Nb₂Ru₃ [No. 139]
functional: DFT-r2SCAN
unit cell volume (Z = 2): 156.3 Å³